Computed values

compound	symmetry	functional	result
PbS	#216	PBEsol	unit cell volume (Z = 4) 279.1 Å³
stannite SnCdCu2Te4	-	r2SCAN	unit cell volume (16 atoms) 483.9 Å³
AuBi7K24Cl48	#2	HSEsol	unit cell volume (Z = 1) 2494 Å³
ZnBa3S4	#167	r2SCAN	unit cell volume (hexagonal axes, Z = 6) 1405 Å³; volume per atom 29.26 Å³